First-principles data

Task: estimate the r2SCAN+rVV10 result for Ba2RuRhGe2 (P-4m2).
Answer: modulus of rigidity 21.6 GPa, Young's modulus E 52.3 GPa, Poisson's ratio ν 0.21, theoretical density 6.66 g/cm³, modulus of hydrostatic compression 15.1 GPa and universal elastic anisotropy index 7.6

Task: estimate the r2SCAN result for trigonal BaNi₆B₄ (P-3m1).
Answer: bare intraband plasma frequency ħω_p 3.17 eV, unscreened plasma energy (minimum over polarisation directions) 3.01 eV, lowest plasmon energy 9.82 eV, solar-weighted absorptance of an optically thick sample 48 %, luminous transmittance of a 10 nm thick film 34 % and hyperbolic window width 0.00 eV

Q: What does r2SCAN give for monoclinic Mg₈GaSn₂ (C2/m)?
A: The theoretical VBM–CBM gap is 0.0 eV.

Task: estimate the r2SCAN+rVV10 result for tetragonal YAuBi₂ (P4/nmm).
Answer: modulus of rigidity 21.9 GPa, Young's modulus E 59.6 GPa, Poisson's ratio ν 0.36, theoretical density 11.4 g/cm³, modulus of hydrostatic compression 72.6 GPa and universal elastic anisotropy index 0.22

Task: estimate the r2SCAN result for B₂O₃/CaO-doped SiO₂ glass (8.1 mol% B₂O₃ and 5.4 mol% CaO) (remark: a learned potential made the glass).
Answer: static dielectric constant 4.40

Task: estimate the r2SCAN result for rhombohedral Cu₃TaTeSe₃ (R3m).
Answer: 11 component of the elastic stiffness tensor in Voigt notation 66.0 GPa, 12 component of the elastic stiffness tensor in Voigt notation 18.8 GPa, 13 component of the elastic stiffness tensor in Voigt notation 24.7 GPa, 33 component of the elastic stiffness tensor in Voigt notation 68.8 GPa, 44 component of the elastic stiffness tensor in Voigt notation 27.8 GPa and 14 component of the elastic stiffness tensor in Voigt notation 2.6 GPa

Task: estimate the r2SCAN result for TaV (P63/mmc).
Answer: V_zz(V) -2.55 ×10²¹ V/m², V quadrupolar asymmetry parameter η_Q 0.58, V quadrupolar coupling constant C_Q (absolute value) 3.20 MHz and highest pure quadrupole resonance frequency of vanadium 0.662 MHz

Q: What does r2SCAN+rVV10 give for monoclinic KCeSiS₄ (P2₁/m)?
A: The mean atoms-in-molecules (AIM) charge on K is 0.85 e, the mean atoms-in-molecules (AIM) charge on Ce is 1.92 e, the mean atoms-in-molecules (AIM) charge on Si is 2.71 e and the mean atoms-in-molecules (AIM) charge on S is -1.37 e.

Q: What does r2SCAN with spin–orbit coupling give for CB electrons in monoclinic AgIn(SO₄)₂ (C2/m)?
A: The peak τ-scaled power factor σS²/τ at 300 K is 2.9 ×10¹⁰ W/(m K² s), the peak τ-scaled power factor σS²/τ at 600 K is 8.1 ×10¹⁰ W/(m K² s) and the peak τ-scaled power factor σS²/τ at 900 K is 14 ×10¹⁰ W/(m K² s).

Task: estimate the HSE06 result for tetragonal FeIr₂Rh (I-4m2) (at 4 GPa).
Answer: net magnetic moment μ 1.0 μB/atom

Task: estimate the r2SCAN, of the electrons alone, at long wavelengths result for tetragonal Hf₃Ti₂GeO₁₂ (I4₁/a).
Answer: optical anisotropy Δn 0.150 and index of refraction 2.243

Q: What does r2SCAN give for orthorhombic YNi₄Sn (Cmmm)?
A: The 44 component of the elastic stiffness tensor in Voigt notation is 41.9 GPa, the 55 component of the elastic stiffness tensor in Voigt notation is 95.3 GPa and the 66 component of the elastic stiffness tensor in Voigt notation is 59.5 GPa.

Task: estimate the r2SCAN result for RhGeO4 (Cmmm).
Answer: N(E_F) 0.13 per eV per atom

Q: What does perturbation theory (r2SCAN) give for tetragonal Mg₂SnGeP₄ (I-4)?
A: The ε_∞ (AMSET input) is 8.3.

Q: What does r2SCAN with spin–orbit coupling give for Ta2Ni3Si (P63/mmc)?
A: The Ta orbital moment for magnetization along the c axis is -0.046 μ_B, the Ni orbital moment for magnetization along the c axis is 0.045 μ_B, the local orbital moment on Ta for spin quantisation along the a axis is -0.047 μ_B and the local orbital moment on Ni for spin quantisation along the a axis is 0.046 μ_B.

Q: What does EAM (force field) give for tetragonal Co₂Pt₂PdNi (P4mm)?
A: The lowest optical phonon frequency at Γ (imaginary shown as negative) is 66.59 cm⁻¹.